Task: estimate the DFT (PBEsol) result for chalcopyrite zinc germanium arsenide [I4̄2d].
Answer: volume of the conventional unit cell (16 atoms) 358.9 Å³

Task: estimate the DFT (r2SCAN) result for trigonal Al₇C [P3].
Answer: volume of the unit cell (Z = 9) 1074 Å³

Q: What does DFT (PBEsol) give for monoclinic Sc₂InBN₄ [P2/m]?
A: The volume of the unit cell (8 atoms) is 101.3 Å³.

Task: estimate the PBE+U result for Cs2Ni3ZrF12 [R-3m].
Answer: volume of the conventional unit cell (hexagonal axes, Z = 3) 921.8 Å³

Task: estimate the DFT (r2SCAN) result for sapphire (alumina).
Answer: volume of the conventional unit cell (hexagonal axes, 30 atoms) 255.3 Å³ and volume per atom 8.510 Å³

Task: estimate the DFT (r2SCAN) result for monoclinic Ge₂O₃(TeO₃) [Cm].
Answer: cell volume (18 atoms) 203.8 Å³ and volume per atom 11.32 Å³

Q: What does MACE-MPA-0 (machine-learned potential) give for tetragonal Zr₂MoAu [P4/mmm]?
A: The cell volume (4 atoms) is 76.89 Å³ and the volume per atom is 19.22 Å³.

Task: estimate the DFT (r2SCAN) result for Nb3Ga2 [P4/mbm].
Answer: unit cell volume (Z = 2) 167.4 Å³ and volume per atom 16.74 Å³

Q: What does r²SCAN+rVV10 give for orthorhombic BiTh₂ON [Cmme]?
A: The unit cell volume is 430.4 Å³ and the number of atoms in the cell is 20.

Q: What does DFT (r2SCAN) give for HfZnAl [Imma]?
A: The conventional cell volume is 198.4 Å³ and the number of formula units Z is 4.

Task: estimate the DFT (r2SCAN) result for CaCu2In [Pmma].
Answer: cell volume 152.9 Å³ and number of atoms in the cell 8

Q: What does hybrid DFT (HSE06) give for monoclinic SrAu₂GeS₂Se₂ [C2]?
A: The cell volume V (Z = 2) is 427.7 Å³ and the volume per atom is 26.73 Å³.